Simulation summary

At the DFT (PBEsol) level, Sc4C3 [I-43d] shows a unit cell volume of 364.0 Å³ and a number of formula units Z of 4.

At the PET-MAD-S 1.6 (machine-learned potential) level, titania-II shows a volume of the conventional unit cell of 122.7 Å³, a number of atoms in the cell of 12 and a volume per atom of 10.22 Å³.